First-principles data

crystal, space group, functional, remark, result
tetragonal Cs₃MnH₅, I4/mcm, DFT (r2SCAN), -, net moment 0.00 μB/formula unit
trigonal Mn₂FeCoNi₂, P3m1, SOGGA, another spin order may be lower, magnetic moment per formula unit 11.61 μB
hexagonal Pa₂UTa₃C₆, P6₃/mcm, DFT (r2SCAN), -, magnetic moment per formula unit 1.19 μB
cubic LuZr₃C, Pm-3m, DFT (r2SCAN), -, total magnetic moment per formula unit 0.00 μB
Pt2Pd2Ni5, C2/m, HISS, -, net moment per formula unit 5.91 μB
tetragonal Pb(BF₄)F, P4/nmm, DFT (r2SCAN), -, net magnetic moment 0.00 μB per formula unit
trigonal GaGeO₃, P-31m, hybrid DFT (HSE06), -, net moment 0.00 μB/formula unit
orthorhombic Ti₅Si₂O, Pbam, DFT (r2SCAN), -, total spin moment per formula unit 0.00 μB
cubic Fe₃PdN, Pm-3m, rVV10, -, magnetic moment 8.15 μB per formula unit
monoclinic Rb₃CuO₂, P2₁/c, hybrid DFT (HSE06), -, total spin moment per formula unit 0.00 μB
fergusonite LaNbO4, C2/c, DFT (PBEsol), -, net moment 0.00 μB/formula unit
AgZnBeAlTe4, I-4, r²SCAN+rVV10, -, magnetic moment 0.00 μB per formula unit